| Compound | Symmetry | Method | Calculated lowest direct band-gap energy E$_{dir}$ [eV] |
|---|---|---|---|
| BaCu$_{2}$P$_{4}$ | Fddd | TM | 0.634 |